When LiZr3In4 in P4/mmm is calculated with r2SCAN, the field gradient Vzz (Li) is 0.02 ×10²¹ V/m².

When TmNi2B2C in I4/mmm is calculated with r2SCAN, the field gradient Vzz (Ni) is 2.37 ×10²¹ V/m², the field gradient's asymmetry (Ni) is 0.00, the quadrupole coupling size (Ni) is 9.29 MHz, the highest NQR line (Ni) is 4.65 MHz, the field gradient Vzz (B) is -1.32 ×10²¹ V/m² and the field gradient's asymmetry (B) is 0.00.

We ran r2SCAN on Sc6RuRh in I4/mmm and found that its mean interband ε2 from 800 to 2500 nm is 38.

When FeNpI6 in P-31m is calculated with r²SCAN+U+rVV10, the electrons per atom (filled shells, Fe 3d) is 6.3, the band centre from the valence band top (filled shells, Fe 3d) is -4.31 eV, the electrons per atom (filled shells, Np 6d) is 2.4, the electrons per atom (filled shells, Np 5f) is 4.0, the band centre from the valence band top (filled shells, Np 5f) is -0.92 eV and the electrons per atom (filled shells, I 5p) is 5.2.

We ran r²SCAN + SOC on TiFeZn in I4mm and found that its spin magnetisation is 0.28 T.

We ran PBEsol on NaScAg2Cl6 in R3 (at 1.5 GPa) (remark: doubtful) and found that its mean electron mass is 2.54 m_e.

We ran r²SCAN+rVV10 on GaSeI in Pca2_1 and found that its field gradient Vzz (I) is 67.7 ×10²¹ V/m², its field gradient's asymmetry (I) is 0.04, its quadrupole coupling size (I) is 1127 MHz and its highest NQR line (I) is 338 MHz.

We ran r2SCAN on InGa2Al2As5 in I-4m2 (uniaxial strain ε = +3% along [110]) (remark: without LO-TO splitting) and found that its top optical phonon is 376 cm-1.

When LaEu2TaO6 in C2/m is calculated with r2SCAN, the nearest neighbours (Ta–O) is 2.00 Å, the nearest neighbours (La–O) is 2.38 Å and the nearest neighbours (Eu–O) is 2.48 Å.

When C incorporated on the Si sublattice neighboring Ge incorporated on the Si sublattice in beta-Si3N4 is calculated with r2SCAN (remark: the host may rearrange around C_Si–Ge_Si(-4); some electrons of C_Si–Ge_Si(-4) may be the host's own; C_Si–Ge_Si(-4) may not be converged), the binding energy (positive if they attract) (C_Si(-2) + Ge_Si(-2) → C_Si–Ge_Si(-4)) is -0.44 eV.

When ScMnPdPt in F-43m is calculated with r2SCAN, the magnetisation is 0.82 T and the spin polarisation at Fermi level is -7 %.

We ran r²SCAN+rVV10 on Na3NpSn2Se6 in C2/m and found that its volume is 25.7 Å³/atom.

When InGaS2Se in Cmc2_1 (uniaxial strain ε = -2.25% along [010]) is calculated with r²SCAN+D3(BJ), the lowest optical phonon at the zone centre (negative if imaginary) is 42.10 cm⁻¹.

We ran r2SCAN on Ir substituting for Te in alpha-TeO2 in P41212 (1 in 8) and found that its net spin moment of the cell is 1 μB and its largest spin moment on one atom is 0.523 μB.

When W2MoSe6 in P-6m2 is calculated with r2SCAN, the powder d is 9.29 pm/V, the largest d with pump and harmonic polarised alike is 13.5 pm/V and the Miller ratio is 0.008 pm/V.

We ran r2SCAN on LaZn in contact with a-Al2O3 (remark: a learned potential made the glass; this method failed a lab check: effective work function on HfO₂) and found that its effective work function is 3.39 eV.

When TmTlTe2 in R-3m is calculated with HSE06 (remark: not the ground state), the density of states within about 0.2 eV of the Fermi level is 0.438 states/eV per atom, the spin polarisation near the Fermi level is -98.79 % and the largest spin moment on one atom is 1.975 μB.

We ran r2SCAN on Cs2Ge4O9 in P6_3/m and found that its mean electron mass is 0.39 m_e.

We ran r²SCAN with HSE06 band edges on an As monovacancy in NbO(AsO4) in P4/n (growth conditions giving the lowest defect formation energy) (remark: further charges may be stable) and found that its formation energy with Fermi level at valence band top (charge -3) is 15.32 eV and its formation energy with Fermi level at valence band top (charge -5) is 21.53 eV.

When S vacancy in Ir2S3 in Pbcn (site 4c at 0 0.55 0.25, in the growth that favours it most) is calculated with r²SCAN with HSE06 band edges, the formation energy with Fermi level at valence band top (charge 0) is 2.28 eV and the formation energy with Fermi level at valence band top (charge -2) is 4.92 eV.

When MnRuSn4 in I422 is calculated with r2SCAN, the sizes of spin moments (with spin-orbit coupling, Mn) is 3.55 μB and the sizes of spin moments (with spin-orbit coupling, Ru) is 0.37 μB.

When Zn3BeSe4 in P-43m is calculated with HSE06, the calculated least direct gap is 3.05 eV and the calculated band gap with spin-orbit coupling is 2.91 eV.

We ran r²SCAN+rVV10 on Ca3Au4 in R-3 and found that its density is 9.49 g/cm³, its energy above competing phases is 4 meV/atom, its cohesive energy is 3.91 eV/atom and its states at Fermi level is 0.38 per eV per atom.

When NiSO4 in Pmn2_1 is calculated with r²SCAN+U, the elastic constant (C11) is 164 GPa, the elastic constant (C12) is 60.0 GPa, the elastic constant (C13) is 64.4 GPa, the elastic constant (C22) is 157 GPa, the elastic constant (C23) is 57.7 GPa and the elastic constant (C33) is 169 GPa.